DFT results

[r²SCAN+U] Dy2Mo2O7 (I41/a): volume of the conventional unit cell (44 atoms) = 543.8 Å³
[DFT (r2SCAN)] Rh2YZn3 (Pma2, orthorhombic): conventional cell volume = 594.4 Å³, number of formula units Z = 6
[DFT (r2SCAN)] FeSe4 (C2/m, monoclinic): volume of the unit cell (Z = 2) = 203.7 Å³
[DFT (r2SCAN)] FePt3Sc2Si4 (P-4m2, tetragonal): conventional cell volume = 157.9 Å³, number of formula units Z = 1
[DFT (PBEsol)] CoF6Mn (R-3, rhombohedral) (remark: not the ground state): cell volume V (hexagonal axes) = 289.8 Å³, number of formula units Z = 3
[DFT (r2SCAN)] Al2As4Ga3InP2 (P1, triclinic): volume of the conventional unit cell = 273.6 Å³, number of formula units Z = 1, volume per atom = 22.80 Å³
[MACE-MPA-0 (machine-learned potential)] zinc tungsten oxide (P2/c, monoclinic): unit cell volume = 139.2 Å³, number of atoms in the cell = 12
[DFT (PBEsol)] Be2Cd3Se5 (R3m, rhombohedral): unit cell volume (hexagonal axes) = 702.1 Å³, number of atoms in the cell = 30
[MACE-MPA-0 (machine-learned potential)] Ag2PdPtRh2 (C2/m, monoclinic): cell volume V (Z = 4) = 378.2 Å³
[DFT (r2SCAN)] Ca24Hf3IrO32 (Pm-3m, cubic): cell volume = 858.6 Å³, number of formula units Z = 1
[DFT (PBEsol)] Sr2AuN (R3m): conventional cell volume (hexagonal axes) = 279.0 Å³, number of formula units Z = 3
[r²SCAN+rVV10] GaC3NH12 (R3m, rhombohedral): cell volume (hexagonal axes) = 465.6 Å³, number of atoms in the cell = 51, volume per atom = 9.130 Å³